We ran HSE06+SOC on holes in RbTlS2O8 (R32) and found that its thermoelectric power (TEP) at 600 K with doping of 1e+18 per cubic centimetre is 782 μV K⁻¹, its thermoelectric power (TEP) at 600 K with doping of 1e+19 per cubic centimetre is 584 μV K⁻¹, its thermoelectric power (TEP) at 600 K with doping of 1e+20 per cubic centimetre is 386 μV K⁻¹ and its thermoelectric power (TEP) at 600 K with doping of 1e+21 per cubic centimetre is 196 μV K⁻¹. We ran r²SCAN+SOC on holes in Ag2TeS3 (Cc) and found that its thermoelectric power (TEP) at 600 K with doping of 1e+18 per cubic centimetre is 732 μV K⁻¹, its thermoelectric power (TEP) at 600 K with doping of 1e+19 per cubic centimetre is 534 μV K⁻¹, its thermoelectric power (TEP) at 600 K with doping of 1e+20 per cubic centimetre is 338 μV K⁻¹ and its thermoelectric power (TEP) at 600 K with doping of 1e+21 per cubic centimetre is 158 μV K⁻¹. We ran HSE06+SOC on electrons in LiBa2ReN4 (P21/m) and found that its thermoelectric power (TEP) at 600 K with doping of 1e+18 per cubic centimetre is -568 μV K⁻¹, its thermoelectric power (TEP) at 600 K with doping of 1e+19 per cubic centimetre is -371 μV K⁻¹, its thermoelectric power (TEP) at 600 K with doping of 1e+20 per cubic centimetre is -182 μV K⁻¹ and its thermoelectric power (TEP) at 600 K with doping of 1e+21 per cubic centimetre is -45 μV K⁻¹. We ran HSE06+SOC on holes in SnIn2ZnSb4 (I-42m) and found that its thermoelectric power (TEP) at 600 K with doping of 1e+18 per cubic centimetre is 138 μV K⁻¹, its thermoelectric power (TEP) at 600 K with doping of 1e+19 per cubic centimetre is 283 μV K⁻¹ and its thermoelectric power (TEP) at 600 K with doping of 1e+20 per cubic centimetre is 125 μV K⁻¹.